{"compound": "1L-arsenene contacted by NbS2", "method": "r2SCAN+rVV10", "unrelaxed work of separation [J/m²]": 0.299, "spacing [Å]": 3.218, "work function of the contact [eV]": 6.268, "change of vacuum level on adding the sheet [eV]": -0.818}
{"compound": "1L-α-In2Se3 (tetrahedral In down) contacted by Ir(111)", "method": "r2SCAN+rVV10", "unrelaxed work of separation [J/m²]": 0.966, "spacing [Å]": 2.39, "work function of the contact [eV]": 5.64, "change of vacuum level on adding the sheet [eV]": 0.328}
{"compound": "1L-PtSe2 contacted by ZrN(100)", "method": "r2SCAN+rVV10", "unrelaxed work of separation [J/m²]": 1.621, "spacing [Å]": 2.782, "work function of the contact [eV]": 2.173, "change of vacuum level on adding the sheet [eV]": 2.514}
{"compound": "1L-phosphorene contacted by Sc(0001)", "method": "r2SCAN+rVV10", "remark": "the sheet didn't stay whole", "unrelaxed work of separation [J/m²]": 3.674, "spacing [Å]": 1.978, "work function of the contact [eV]": 3.699, "change of vacuum level on adding the sheet [eV]": 0.922}
{"compound": "1L-MoSSe (Se side down) contacted by TiN(100)", "method": "r2SCAN+rVV10", "unrelaxed work of separation [J/m²]": 0.627, "spacing [Å]": 3.08, "work function of the contact [eV]": 2.86, "change of vacuum level on adding the sheet [eV]": 1.78}
{"compound": "monolayer WSe2 on In(101)", "method": "r2SCAN+rVV10", "unrelaxed work of separation [J/m²]": 0.396, "spacing [Å]": 3.36, "work function of the contact [eV]": 3.92, "change of vacuum level on adding the sheet [eV]": 0.0659}
{"compound": "monolayer InSe on Al(111)", "method": "r2SCAN+rVV10", "unrelaxed work of separation [J/m²]": 0.343, "spacing [Å]": 3.239, "work function of the contact [eV]": 4.156, "change of vacuum level on adding the sheet [eV]": 0.145}
{"compound": "1L-SnSe contacted by RuO2(110)", "method": "r2SCAN+rVV10", "remark": "the sheet didn't stay whole", "unrelaxed work of separation [J/m²]": 1.49, "spacing [Å]": 1.77, "work function of the contact [eV]": 5.45, "change of vacuum level on adding the sheet [eV]": -0.850}